Simulation summary

Calculations on trigonal Te (P3221) with PET-OMat-S (machine-learned potential) (remark: doubtful: it relaxed to a cell whose proportions differ from the given one's by over 8%) yield a unit cell volume of 105.5 Å³, a number of atoms in the cell of 3 and a volume per atom of 35.18 Å³.
With GGA-PBEsol, we obtain for rocksalt PbSe (Fm3̄m) a unit cell volume (Z = 4) of 227.4 Å³ and a volume per atom of 28.42 Å³.
With r2SCAN meta-GGA, we obtain for MnIrNiAl (Pmmm) (remark: doubtful: it relaxed to a cell whose proportions differ from the given one's by over 8%) a unit cell volume of 52.16 Å³ and a number of formula units Z of 1.
With r2SCAN meta-GGA, we obtain for Ga₂SbS₄ (I4/m) a unit cell volume (14 atoms) of 332.5 Å³ and a volume per atom of 23.75 Å³.
Calculations on Hg3MnTe4 (P-43m) with r2SCAN meta-GGA yield a unit cell volume (Z = 1) of 275.7 Å³ and a volume per atom of 34.46 Å³.
With r2SCAN+rVV10, we obtain for Fr₂Au₂SeS (Amm2) a unit cell volume (12 atoms) of 423.6 Å³.
With PET-MAD-S 1.6+D3(BJ) (machine-learned potential), we obtain for In3Ga3Se4Te2 (Cm) a unit cell volume (24 atoms) of 692.0 Å³ and a volume per atom of 28.83 Å³.
With r2SCAN meta-GGA, we obtain for Pd₂ScO₄ (I4₁/a) a unit cell volume (Z = 4) of 303.8 Å³.
With PET-OMAD-S (machine-learned potential), we obtain for C54 RuAl₂ a unit cell volume of 328.5 Å³, a number of atoms in the cell of 24 and a volume per atom of 13.69 Å³.
With GGA-PBEsol, we obtain for ZrTi3Nb2Sb2 (I4mm) a unit cell volume of 293.4 Å³, a number of formula units Z of 2 and a volume per atom of 18.33 Å³.
With r2SCAN meta-GGA, we obtain for AlB₂P₃O₁₂ (C2) a unit cell volume of 376.6 Å³, a number of atoms in the cell of 36 and a volume per atom of 10.46 Å³.
Calculations on antiperovskite K₃OBr with vdW-DF-cx yield a unit cell volume (5 atoms) of 139.6 Å³.